DFT results

Within vdW-DF-cx, K4HCl2Br (space group #10) is found to have a cell volume V (8 atoms) of 247.9 Å³.
intermetallic Ca5GaSn3 (space group #193) was studied in DFT (r2SCAN), where its cell volume V (18 atoms) equals 518.4 Å³.